Computed values

orthorhombic Pt3Ir3Rh2 [C222, No. 21] was studied in SCAN+rVV10, where its unit-cell volume equals 222.7 Å³ and its number of atoms in the cell equals 16.

Within GGA-PBE, Sc2YLuO6 [Pm] (remark: doubtful) is found to have a cell volume of 135.2 Å³ and a number of atoms in the cell of 10.